With r2SCAN, we obtain for Sr(OH)Cl (space group P63mc) a mean phonon frequency (Sr) of 126 cm-1, a mean phonon frequency (O) of 353 cm-1, a mean phonon frequency (H) of 1600 cm-1 and a mean phonon frequency (Cl) of 140 cm-1.

Calculations on KMgSb (space group #194) with r2SCAN yield a calculated smallest direct gap of 1.529 eV.